First-principles data

r2SCAN meta-GGA run on Mn4Ta5Ti (P4/mmm) finished: PDOS(EF) of titanium 3d orbitals per eV per atom of Ti = 0.80, PDOS(EF) of tantalum 5d orbitals per eV per atom of Ta = 0.27, PDOS(EF) of manganese 3d orbitals per eV per atom of Mn = 0.23
r2SCAN meta-GGA run on Sn2NbTiSb2 (P4mm) finished: PDOS(EF) of titanium 3d orbitals per eV per atom of Ti = 0.80, PDOS(EF) of niobium 4d orbitals per eV per atom of Nb = 0.63, PDOS(EF) of tin 5s orbitals per eV per atom of Sn = 0.012, PDOS(EF) of tin 5p orbitals per eV per atom of Sn = 0.12, PDOS(EF) of antimony 5s orbitals per eV per atom of Sb = 0.008, PDOS(EF) of antimony 5p orbitals per eV per atom of Sb = 0.13